Q: What does r2SCAN+rVV10 give for C14H18Cl2HgN2 (P-4b2)?
A: The theoretical direct gap Eg^dir is 3.30 eV and the theoretical Eg (with SOC) is 3.01 eV.

Q: What does r2SCAN+U give for CuNaAsO4 (P2_1/c, No. 14)?
A: The Cu 3d orbital occupancy per atom is 9.2, the band center ε_3d − E_VBM of occupied Cu states is -3.15 eV, the As 4s orbital occupancy per atom is 0.5, the band center ε_4s − E_VBM of occupied As states is -8.52 eV, the As 4p orbital occupancy per atom is 1.2 and the band center ε_4p − E_VBM of occupied As states is -4.73 eV.